Ba₅TiN₄F₂ (Amm2) was studied in DFT (r2SCAN), where its elastic tensor component C11 equals 94.4 GPa, its elastic tensor component C12 equals 50.9 GPa, its elastic tensor component C13 equals 38.6 GPa, its elastic tensor component C22 equals 80.4 GPa, its elastic tensor component C23 equals 38.4 GPa and its elastic tensor component C33 equals 121 GPa. RbPaSe₂S (P4/mmm) was studied in r²SCAN+rVV10, where its n(Rb 4p) per atom summed over filled states equals 6.0, its band center ε_4p − E_VBM of occupied Rb states equals -10.65 eV, its n(Pa 6d) per atom summed over filled states equals 2.8, its n(Pa 5f) per atom summed over filled states equals 1.7, its band center ε_5f − E_VBM of occupied Pa states equals -1.71 eV and its n(Se 4p) per atom summed over filled states equals 4.5. Ca₃InAs₂N (Immm) was studied in DFT (r2SCAN), where its average volume per atom equals 22.0 Å³/atom. Within DFT (r2SCAN), LiSCN(111) surface (Pnma) (S-terminated, with Li (out of LiS) and C beneath, from the bulk band edges) is found to have a valence band maximum below the vacuum level of 6.13 eV. Within r²SCAN+U, Mg6CrVO8 (P4/mmm) is found to have a V-site field-gradient asymmetry parameter of 0.00. Within PBEsol+D3(BJ), V_O⁰ in pyrope (Mg₃Al₂Si₃O₁₂) (80 atoms per supercell, pure elements as reference) (remark: doubtful: it includes the strain energy of another functional's geometry) is found to have a defect formation enthalpy ΔHf of 6.11 eV. Within DFT (r2SCAN), ordered SrGa₀.₂₅Al₀.₇₅ (Pmm2) is found to have a N(EF) of 0.78 per eV per atom. Within DFT (r2SCAN), CaFeRuP2 (I-4m2) is found to have an average volume per atom of 15.3 Å³/atom.